compound  symmetry  functional  result
InGaAsSb  P3m1  WC  DOS within ~0.2 eV of E_F 0.111 states/eV per atom
hexagonal Sc3AgZn3Si2  P-62m, #189  DFT (PBEsol)  ΔH_f -0.6 eV atom⁻¹
trigonal cesium scandium double molybdate (CsScMo2O8)  P-3m1, #164  r2SCAN meta-GGA  n(O 2p) per atom summed over filled states 4.8; O 2p-band center vs. VBM (occupied states) -1.66 eV
K3NaC24  Pmm2  r2SCAN meta-GGA  V/N 12 Å³ per atom